First-principles data

We ran HSE on Be2AcLiH8 (P-3) and found that its computed band gap is 4.75 eV. We ran PET-MAD-S 1.6 (machine-learned potential) on SnCa2O4 (Pbam) (ε_biax = +3% in the (001) plane, all other strains zero) and found that its lowest zone-center optical phonon frequency (negative if imaginary) is 99.89 cm-1. When In3LaS6 (P21/m) is calculated with phonons at Γ and the response to a field (r²SCAN+rVV10), the static dielectric constant εs (AMSET input) is 19.5 and the effective phonon energy for polar optical scattering is 33 meV. When PaCrHg2O6 (R-3) is calculated with r²SCAN+U, the principal component of the electric field gradient at the chromium site is -0.30 ×10²¹ V/m², the quadrupole asymmetry parameter for chromium is 0.03, the magnitude of e²qQ/h at the Cr site is 1.09 MHz, the highest Cr NQR frequency is 0.543 MHz, the principal component of the electric field gradient at the oxygen site is 5.45 ×10²¹ V/m² and the quadrupole asymmetry parameter for oxygen is 0.66. We ran HSEsol on Th3P4-type Th3Sb4 (remark: without spin-orbit coupling) and found that its computed band gap is 0.17 eV. When α-BiB3O6 (C2) is calculated with r²SCAN (remark: signs depend on the cell's orientation), the r52 is 1.28 pm/V and the r43 is -1.24 pm/V. When the Se_Si-N_Si complex in Si-I is calculated with HSE, the net magnetic moment of the defect with charge +1 is 0 μ_B and the net magnetic moment of the defect with charge 0 is 1 μ_B. When AuNiSe2 (P63/mmc) is calculated with r²SCAN, the reflectance (λ = 450 nm) is 32 %, the reflectance (λ = 550 nm) is 42 %, the reflectance (λ = 633 nm) is 35 % and the reflectance (λ = 650 nm) is 33 %. We ran r²SCAN on CaLuO4B (Pnma) (at T = 300 K) and found that its frequency below which phonons contribute 50% of κL is 52 cm-1 and its frequency below which phonons contribute 90% of κL is 244 cm-1. When N_S in BiAc2Rb3S6 (C2/m) (Wyckoff 8j, x = 0.23, y = 0.34, z = 0.71) is calculated with r²SCAN+rVV10 with HSE06 band edges, the no. of unpaired electrons for defect charge +3 is 2, the no. of unpaired electrons for defect charge +2 is 1, the no. of unpaired electrons for defect charge +1 is 0.00, the no. of unpaired electrons for defect charge 0 is 1 and the no. of unpaired electrons for defect charge -1 is 0.00. When AlInSb2 (P3m1) (-1.5% biaxial strain parallel to (0001)) is calculated with r²SCAN, the lowest zone-center optical phonon frequency (negative if imaginary) is 39.76 cm-1, the average κL at room temperature is 16.50 W/m-K, the κ_lat ⊥ c at room temperature is 17.87 W/m-K, the c-axis κ_lat at room temperature is 13.76 W/m-K and the κl,avg (300 K, no isotope scattering) is 16.67 W/m-K. When InZnAuSc (F-43m) is calculated with r²SCAN, the average Sc Bader charge is 1.54 e, the average Au Bader charge is -1.40 e, the average Zn Bader charge is -0.36 e and the average In Bader charge is 0.22 e. When C11H6ClN4O3Re (P-1) is calculated with r²SCAN+rVV10 shifted to the HSE06 gap, the computed absorption edge offset above Eg is 0.03 eV, the photon energy hν at the 10 per micron onset of direct absorption is 2.40 eV, the α at 589 nm (direct transitions only) is 0.00 per μm and the maximum theoretical PV efficiency for a 0.5-micrometer-thick absorber (direct absorption only) is 14.3 %. We ran r²SCAN on AlLi3SiO5 (Pna21) (at T = 600 K) and found that its median mean free path of heat-carrying phonons is 29 nm, its median velocity of the phonons responsible for heat conduction is 4.4 km s⁻¹ and its median phonon lifetime (heat-carrying modes) is 6.0 ps. When holes in BaCa2MgSi2O8 (P-3m1) is calculated with HSE06 with spin–orbit coupling, the maximum S²σ/τ at room temperature is 12 ×10¹⁰ W/(m K² s), the maximum S²σ/τ at 600 K is 26 ×10¹⁰ W/(m K² s) and the maximum S²σ/τ at 900 K is 33 ×10¹⁰ W/(m K² s). When CsBaRhH6 (F-43m) is calculated with r²SCAN, the average volume per atom is 16.3 Å³ per atom. When Co2MnSn(111)/hexagonal CdSe(10-10) is calculated with r²SCAN+rVV10, the shortest distance across the interface is 2.29 Å and the interface dipole potential step ΔV is -0.97 eV. When HfSiAs (P4/nmm) is calculated with r²SCAN, the electronic DOS at the Fermi energy is 0.30 per eV per atom. When Li_Mg in Mg2BrCl3 (R-3m) (at (0, 0, 0), Wyckoff 3a) is calculated with r²SCAN+rVV10 with HSE06 band edges (remark: further charges may be stable), the zero-phonon transition energy for electron capture by the q = 0 defect is 5.00 eV, the Franck–Condon shift for electron capture at charge 0 is 1.58 eV, the mean energy of the phonons coupled to electron capture by a center of charge 0 is 32 meV, the S (Huang–Rhys, lower bound) for e⁻ capture at q = 0 is 49.8, the classical electron capture barrier for charge state 0 is 1.85 eV and the luminescence band maximum for radiative capture of an electron by the defect with charge 0 is 3.42 eV. When In2PBi (I-42d) is calculated with GGA-PBEsol, the compression modulus is 48 GPa. When electron transport in Sc3BiS6 (P21/m) is calculated with HSE06 with spin–orbit coupling, the S at carrier concentration 1e+18 cm⁻³ and T = 900 K is -676 uV/K, the S at carrier concentration 1e+19 cm⁻³ and T = 900 K is -478 uV/K, the S at carrier concentration 1e+20 cm⁻³ and T = 900 K is -281 uV/K and the S at carrier concentration 1e+21 cm⁻³ and T = 900 K is -98 uV/K. When ScCuBaTe3 (Cmcm) is calculated with r²SCAN+rVV10, the C11 is 91.8 GPa, the C12 is 32.6 GPa, the C13 is 19.6 GPa, the C22 is 63.5 GPa, the C23 is 27.8 GPa and the C33 is 94.5 GPa. When TlTiSnCl6 (C2/c) is calculated with r²SCAN+U+rVV10, the magnetic moment is 0.11 μB/atom. We ran r²SCAN on PdCoY2Ge4 (Amm2) and found that its interband ε2 at 0.5 eV is 35, its interband ε2 at 0.75 eV is 36, its interband ε2 at 1 eV is 29, its interband ε2 at 1.25 eV is 23, its interband ε2 at 1.5 eV is 16 and its interband ε2 at 2 eV is 13.